| Formula | Symmetry | Case | Theory | Work of adhesion to Ag(111) (r2SCAN+rVV10) [J m⁻²] |
|---|---|---|---|---|
| Cd<sub>2</sub>Ge<sub>2</sub>As<sub>3</sub>P | C2, monoclinic | partner: Ag(111), face: (1 0 1) | r2SCAN+rVV10 | 1.33 |